Q: What does DFT (r2SCAN) give for PbTl4Te3 (No. 140)?
A: The unit-cell volume (32 atoms) is 1070 Å³.

Task: estimate the SevenNet-l3i5 (machine-learned potential) result for InAl3Sb4 (Pmm2).
Answer: unit cell volume 253.5 Å³ and number of formula units Z 1

Q: What does DFT (PBEsol) give for CsTlRuBr6 (P4/nmm)?
A: The unit-cell volume is 544.8 Å³ and the number of formula units Z is 2.

Q: What does DFT (r2SCAN) give for Sn2Ba3 (No. 96)?
A: The volume of the conventional unit cell is 802.7 Å³, the number of formula units Z is 4 and the volume per atom is 40.14 Å³.